DFT (r2SCAN) predicts that BaRh2BiSb (P21/m, #11) has a color coordinate L* of 75, an a* value of -1, a b* value of 13 and a C*_ab of 13.